{"formula": "K6Na3AlSb4", "sg": "#194", "xc": "r2SCAN+rVV10", "heat capacity Cv at 50 K [J/(mol K)]": 174, "heat capacity Cv at 100 K [J/(mol K)]": 277, "heat capacity Cv at 200 K [J/(mol K)]": 326, "heat capacity Cv at 298 K [J/(mol K)]": 339, "heat capacity Cv at 600 K [J/(mol K)]": 346, "heat capacity Cv at 1000 K [J/(mol K)]": 349}
{"formula": "RbIn3Cr2O8(OH)6", "sg": "#166", "xc": "r2SCAN", "heat capacity Cv at 50 K [J/(mol K)]": 94, "heat capacity Cv at 100 K [J/(mol K)]": 198, "heat capacity Cv at 200 K [J/(mol K)]": 338, "heat capacity Cv at 298 K [J/(mol K)]": 424, "heat capacity Cv at 600 K [J/(mol K)]": 533, "heat capacity Cv at 1000 K [J/(mol K)]": 580}
{"formula": "AgBiZnO4", "sg": "#74", "xc": "r2SCAN", "heat capacity Cv at 50 K [J/(mol K)]": 39.2, "heat capacity Cv at 100 K [J/(mol K)]": 75.6, "heat capacity Cv at 200 K [J/(mol K)]": 124.6, "heat capacity Cv at 298 K [J/(mol K)]": 147.0, "heat capacity Cv at 600 K [J/(mol K)]": 166.6, "heat capacity Cv at 1000 K [J/(mol K)]": 171.5}
{"formula": "BaCuInSe3", "sg": "Cmcm", "xc": "r2SCAN+rVV10", "heat capacity Cv at 50 K [J/(mol K)]": 71.4, "heat capacity Cv at 100 K [J/(mol K)]": 118.8, "heat capacity Cv at 200 K [J/(mol K)]": 140.4, "heat capacity Cv at 298 K [J/(mol K)]": 145.2, "heat capacity Cv at 600 K [J/(mol K)]": 148.8, "heat capacity Cv at 1000 K [J/(mol K)]": 149.4}
{"formula": "K2PtSe2", "sg": "#71", "xc": "r2SCAN+rVV10", "heat capacity Cv at 50 K [J/(mol K)]": 51.0, "heat capacity Cv at 100 K [J/(mol K)]": 92.5, "heat capacity Cv at 200 K [J/(mol K)]": 115.0, "heat capacity Cv at 298 K [J/(mol K)]": 120.0, "heat capacity Cv at 600 K [J/(mol K)]": 123.5, "heat capacity Cv at 1000 K [J/(mol K)]": 124.5}
{"formula": "BaCo2(PO4)2", "sg": "#14", "xc": "r2SCAN+U", "heat capacity Cv at 50 K [J/(mol K)]": 55, "heat capacity Cv at 100 K [J/(mol K)]": 110, "heat capacity Cv at 200 K [J/(mol K)]": 182, "heat capacity Cv at 298 K [J/(mol K)]": 224, "heat capacity Cv at 600 K [J/(mol K)]": 285, "heat capacity Cv at 1000 K [J/(mol K)]": 308}
{"formula": "Ba3CaIr2O9", "sg": "#164", "xc": "r2SCAN", "heat capacity Cv at 50 K [J/(mol K)]": 70, "heat capacity Cv at 100 K [J/(mol K)]": 156, "heat capacity Cv at 200 K [J/(mol K)]": 258, "heat capacity Cv at 298 K [J/(mol K)]": 308, "heat capacity Cv at 600 K [J/(mol K)]": 354, "heat capacity Cv at 1000 K [J/(mol K)]": 366}
{"formula": "Zn3CoFe8O16", "sg": "P-4m2", "xc": "r2SCAN+U", "heat capacity Cv at 50 K [J/(mol K)]": 56, "heat capacity Cv at 100 K [J/(mol K)]": 193, "heat capacity Cv at 200 K [J/(mol K)]": 423, "heat capacity Cv at 298 K [J/(mol K)]": 540, "heat capacity Cv at 600 K [J/(mol K)]": 652, "heat capacity Cv at 1000 K [J/(mol K)]": 680}
{"formula": "caoxite (CaC2O4·3H2O)", "xc": "r2SCAN+rVV10", "heat capacity Cv at 50 K [J/(mol K)]": 37, "heat capacity Cv at 100 K [J/(mol K)]": 93, "heat capacity Cv at 200 K [J/(mol K)]": 162, "heat capacity Cv at 298 K [J/(mol K)]": 208, "heat capacity Cv at 600 K [J/(mol K)]": 282, "heat capacity Cv at 1000 K [J/(mol K)]": 326}
{"formula": "calcium copper titanate (CaCu3Ti4O12)", "sg": "#204", "xc": "r2SCAN", "heat capacity Cv at 50 K [J/(mol K)]": 40, "heat capacity Cv at 100 K [J/(mol K)]": 140, "heat capacity Cv at 200 K [J/(mol K)]": 302, "heat capacity Cv at 298 K [J/(mol K)]": 384, "heat capacity Cv at 600 K [J/(mol K)]": 464, "heat capacity Cv at 1000 K [J/(mol K)]": 486}
{"formula": "ZrGe2O6", "sg": "P-31m", "xc": "r2SCAN", "heat capacity Cv at 50 K [J/(mol K)]": 12.6, "heat capacity Cv at 100 K [J/(mol K)]": 47.7, "heat capacity Cv at 200 K [J/(mol K)]": 117.9, "heat capacity Cv at 298 K [J/(mol K)]": 159.3, "heat capacity Cv at 600 K [J/(mol K)]": 204.3, "heat capacity Cv at 1000 K [J/(mol K)]": 216.9}
{"formula": "chromium trioxide (CrO3)", "sg": "#40", "xc": "r2SCAN+rVV10", "heat capacity Cv at 50 K [J/(mol K)]": 19.6, "heat capacity Cv at 100 K [J/(mol K)]": 36.0, "heat capacity Cv at 200 K [J/(mol K)]": 57.2, "heat capacity Cv at 298 K [J/(mol K)]": 69.6, "heat capacity Cv at 600 K [J/(mol K)]": 87.6, "heat capacity Cv at 1000 K [J/(mol K)]": 94.8, "experiment": "heat capacity 69.4 J/(mol K) (298 K)"}
{"formula": "Ni3RhAl4", "sg": "#123", "xc": "r2SCAN", "heat capacity Cv at 50 K [J/(mol K)]": 28.0, "heat capacity Cv at 100 K [J/(mol K)]": 89.6, "heat capacity Cv at 200 K [J/(mol K)]": 155.2, "heat capacity Cv at 298 K [J/(mol K)]": 176.8, "heat capacity Cv at 600 K [J/(mol K)]": 193.6, "heat capacity Cv at 1000 K [J/(mol K)]": 197.6}
{"formula": "CuAl5Te8", "sg": "#5", "xc": "r2SCAN+rVV10", "heat capacity Cv at 50 K [J/(mol K)]": 134, "heat capacity Cv at 100 K [J/(mol K)]": 224, "heat capacity Cv at 200 K [J/(mol K)]": 300, "heat capacity Cv at 298 K [J/(mol K)]": 325, "heat capacity Cv at 600 K [J/(mol K)]": 343, "heat capacity Cv at 1000 K [J/(mol K)]": 347}
{"formula": "Zn4TeSe3", "sg": "P-43m", "xc": "r2SCAN+rVV10", "heat capacity Cv at 50 K [J/(mol K)]": 69.6, "heat capacity Cv at 100 K [J/(mol K)]": 136.0, "heat capacity Cv at 200 K [J/(mol K)]": 179.2, "heat capacity Cv at 298 K [J/(mol K)]": 189.6, "heat capacity Cv at 600 K [J/(mol K)]": 196.8, "heat capacity Cv at 1000 K [J/(mol K)]": 198.4}
{"formula": "NaP4N7", "sg": "#15", "xc": "r2SCAN", "heat capacity Cv at 50 K [J/(mol K)]": 13, "heat capacity Cv at 100 K [J/(mol K)]": 49, "heat capacity Cv at 200 K [J/(mol K)]": 118, "heat capacity Cv at 298 K [J/(mol K)]": 168, "heat capacity Cv at 600 K [J/(mol K)]": 245, "heat capacity Cv at 1000 K [J/(mol K)]": 276}